Calculated properties

compound; symmetry; method; result
Au4Al3 intermetallic; I4/mmm; SevenNet-0 (machine-learned potential); "unit cell volume 239.7 Å³; number of formula units Z 2"
Ga4N2PAs; I-42m; SevenNet-l3i5 (machine-learned potential); "unit cell volume 261.1 Å³; number of atoms in the cell 16"
ordered PtGe0.5Si0.5; Pmn21; PET-OMat-S (machine-learned potential); "unit cell volume 128.5 Å³; number of atoms in the cell 8"
strontium copper iron oxide Sr2Cu8Fe6O15; C2; r2SCAN+U; "unit cell volume 872.3 Å³; number of formula units Z 2; volume per atom 14.07 Å³"
FeRu3 intermetallic; P63/mmc; r²SCAN; "unit cell volume 104.8 Å³; number of atoms in the cell 8; volume per atom 13.10 Å³"
Nb5As2I8; C2/m; r2SCAN+rVV10; unit cell volume (30 atoms) 946.2 Å³
barium aluminum selenide BaAl4Se7; Pc; r²SCAN; unit cell volume (24 atoms) 642.7 Å³
Y2H2FBr3; P3m1; HSE06+D3; unit cell volume (8 atoms) 158.4 Å³
Sc2GaZr3N6; C2/m; HSE06; "unit cell volume 272.8 Å³; number of atoms in the cell 24"
Zn5S2Se2Te; I-4m2; PET-OMAD-S+D3(BJ) (machine-learned potential); unit cell volume (20 atoms) 427.9 Å³
zircon-type ScPO4; -; LAK; unit cell volume (24 atoms) 254.6 Å³
yttrium copper rhodium carbide YCuRh2C; P4/mmm; PBEsol; "unit cell volume 69.41 Å³; number of atoms in the cell 5"
hexagonal CsMgCl3; P63/mmc; r²SCAN; "unit cell volume 283.5 Å³; number of atoms in the cell 10"
Nb3Ni2Al7; Fmmm; PET-OMat-S (machine-learned potential); unit cell volume (48 atoms) 741.7 Å³
HfZrTi2O8; Imm2; PBE; "unit cell volume 283.4 Å³; number of formula units Z 2"
YSeF; P-6m2; r²SCAN; "unit cell volume 54.81 Å³; number of atoms in the cell 3; volume per atom 18.27 Å³"